Calculated properties

r2SCAN meta-GGA predicts that Sc4Ir7Si6 (space group Im-3m) has a specific heat c at T = 300 K of 0.231 J g⁻¹ K⁻¹ and an electronic contribution to the heat capacity of 5 J/(mol K).
r2SCAN+rVV10 predicts that amorphous 82.7HfO2-12.6BaO-4.7Al2O3 (mol%) (remark: a learned potential made the glass) has a vibrational entropy at 300 K of 2.54 k_B per atom and a zero-point energy (ZPE) of 66.9 meV/atom.
r2SCAN meta-GGA predicts that MgPuS2 (space group P-3m1) has an E_above_hull of 37 meV/atom, a cohesive energy of 4.61 eV per atom, a density of states at the Fermi energy of 0.10 per eV per atom, an unenhanced Sommerfeld coefficient γ of 0.96 mJ/(mol K²), a volumetric mass density of 6.90 g cm⁻³ and a formation energy with SOC of -1.873 eV per atom.
PBEsol+DMFT gives LiNi2P2 (space group I4/mmm) (+4.5% biaxial strain in the (001) plane, other dimensions held) a Sommerfeld parameter γ of 7.800 mJ/(mol K²).
r2SCAN+U gives YCr(BO3)2 (space group R-3) a lattice vibrational entropy at 50 K of 6 J/(mol K), a lattice vibrational entropy at 100 K of 28 J/(mol K), a lattice vibrational entropy at 200 K of 86 J/(mol K), a lattice vibrational entropy at 298 K of 140 J/(mol K), a lattice vibrational entropy at 600 K of 269 J/(mol K) and a lattice vibrational entropy at 1000 K of 383 J/(mol K).
PBEsol+DMFT predicts that NbCrN (space group P4/nmm) has a Sommerfeld parameter γ of 2.976 mJ/(mol K²).
r2SCAN meta-GGA gives NaLi3Ru2O6 (space group C2/m) an E_above_hull of 17 meV/atom, a cohesive energy of 4.61 eV per atom, a density of states at the Fermi energy of 0.08 per eV per atom, an unenhanced Sommerfeld coefficient γ of 2.3 mJ/(mol K²) and a volumetric mass density of 5.02 g cm⁻³.
r2SCAN+rVV10 predicts that amorphous 31.6ZrO2-30.5HfO2-13La2O3-24.9TiO2 (mol%) (remark: a learned potential made the glass) has a vibrational entropy at 300 K of 2.44 k_B per atom and a zero-point energy (ZPE) of 65.9 meV/atom.